DFT results

Compound  Space group  Method  Result
Ta2NbCN2  Amm2  PET-MAD-S 1.6 (machine-learned potential)  conventional cell volume (12 atoms) 139.6 Å³
Ge3C  P3m1  PBEsol  unit cell volume (Z = 2) 136.7 Å³